## Bi1 Mn1 O5 P1 (P-1)
r2SCAN+U shifted to the HSE06 gap results
refractive index extrapolated to infinite wavelength: 1.93
high-frequency dielectric constant ε∞: 3.73
RI at 589 nm: 1.97
zero-frequency electronic birefringence Δn(0): 0.064
refractive-index anisotropy at 589 nm: 0.071
Abbe no.: 31